Calculated properties

r2SCAN predicts that Ti5Ir4Cu (P4/mmm) has a Fermi-level density of states g(E_F) in the presence of SOC of 0.97 per eV per atom and a cohesive energy E_c including the spin-orbit interaction of 5.99 eV/atom.
HSE06 gives ScAl2F9 (P-3m1) a computed lowest direct bandgap of 9.35 eV and a bandgap calculated with spin–orbit coupling (SOC) of 9.31 eV.